* trigonal Rb2RhF6 [P-3m1]: r2SCAN with spin–orbit coupling magnetic anisotropy energy density -5.77 MJ/m³, magnetocrystalline energy -5.2 meV per magnetic atom
* monoclinic LiAc2RuO6 [C2/m]: r2SCAN with spin–orbit coupling magnetic anisotropy energy density 0.14 MJ/m³, magnetocrystalline energy 0.11 meV per magnetic atom
* FeScF6 [Fm-3m]: r2SCAN with spin–orbit coupling magnetic anisotropy energy density -0.077 MJ/m³, magnetocrystalline energy -0.059 meV per magnetic atom
* hexagonal MnRuIr6 [P-6m2]: r2SCAN with spin–orbit coupling magnetic anisotropy energy density 1.46 MJ/m³, magnetocrystalline energy 1.0 meV per magnetic atom
* trigonal NaPbCrCl6 [P-31c]: r2SCAN with spin–orbit coupling magnetic anisotropy energy density -0.013 MJ/m³, total spin magnetisation (μ₀M_spin) 0.15 T
* Ni2Ir [Cmcm]: r2SCAN with spin–orbit coupling magnetic anisotropy energy density 14.8 MJ/m³, magnetocrystalline energy 1.7 meV per magnetic atom, anisotropy field 58 T, magnetic hardness parameter κ 6.74, theoretical maximum energy product 81 kJ/m³, total spin magnetisation (μ₀M_spin) 0.64 T
* TaMn2Pt3 [P4/mmm]: r2SCAN with spin–orbit coupling magnetic anisotropy energy density 1.19 MJ/m³, magnetocrystalline energy 0.34 meV per magnetic atom
* monoclinic MnScInSe3 [P21/m]: r2SCAN with spin–orbit coupling magnetic anisotropy energy density 0.099 MJ/m³, magnetocrystalline energy 0.094 meV per magnetic atom
* Zn4MnTe4Se [I-4]: r2SCAN with spin–orbit coupling magnetic anisotropy energy density 0.012 MJ/m³, magnetocrystalline energy 0.020 meV per magnetic atom
* trigonal Cs2LiCrI6 [P-3m1]: r2SCAN with spin–orbit coupling magnetic anisotropy energy density 0.064 MJ/m³
* Li6CrBr8 [I4/mmm]: r2SCAN with spin–orbit coupling magnetic anisotropy energy density 0.070 MJ/m³, magnetocrystalline energy 0.14 meV per magnetic atom, total spin magnetisation (μ₀M_spin) 0.14 T
* CsCrP2S7 [C2]: r2SCAN with spin–orbit coupling magnetic anisotropy energy density 0.0042 MJ/m³, magnetocrystalline energy 0.0075 meV per magnetic atom